{"compound": "WAu", "space_group": "Cmme", "method": "DFT-LDA", "unit cell volume (8 atoms) [Å³]": 128.7, "volume per atom [Å³]": 16.09}
{"compound": "CuAu-ordered CuAlS2", "method": "DFT (PBEsol)", "unit cell volume [Å³]": 72.09, "number of formula units Z": 1, "volume per atom [Å³]": 18.02}
{"compound": "ZnAsP", "space_group": "I212121", "method": "DFT (r2SCAN)", "unit cell volume (Z = 4) [Å³]": 239.5}
{"compound": "YPd5Sn", "space_group": "P4/mmm", "method": "r2SCAN+rVV10", "unit cell volume (Z = 1) [Å³]": 124.1}
{"compound": "MnP-type NiGe", "method": "DFT (r2SCAN)", "unit cell volume (8 atoms) [Å³]": 106.3, "volume per atom [Å³]": 13.29}
{"compound": "CsCoO2", "space_group": "P4/nmm", "method": "r2SCAN+rVV10", "remark": "not the ground state; doubtful: it relaxed to a cell whose proportions differ from the given one's by over 8%", "unit cell volume (8 atoms) [Å³]": 135.1, "volume per atom [Å³]": 16.89}
{"compound": "RbMn2PPo", "space_group": "I4mm", "method": "DFT (r2SCAN)", "unit cell volume (Z = 2) [Å³]": 277.7, "volume per atom [Å³]": 27.77}
{"compound": "KSnBr3", "space_group": "R3c", "method": "DFT (PBEsol)", "unit cell volume (hexagonal axes) [Å³]": 1081, "number of formula units Z": 6, "volume per atom [Å³]": 36.05}
{"compound": "GaRuO4", "space_group": "P-421m", "method": "DFT (r2SCAN)", "unit cell volume (12 atoms) [Å³]": 123.7}
{"compound": "V3Ge2Sn", "space_group": "Imm2", "method": "AM05", "remark": "doubtful: it relaxed to a cell whose proportions differ from the given one's by over 8%", "unit cell volume [Å³]": 211.0, "number of atoms in the cell": 12}
{"compound": "NaAl(SO4)2", "space_group": "C2", "method": "DFT (r2SCAN)", "unit cell volume (Z = 2) [Å³]": 388.8}
{"compound": "IrSi", "space_group": "P4/nmm", "method": "OFR2", "unit cell volume [Å³]": 55.28, "number of atoms in the cell": 4}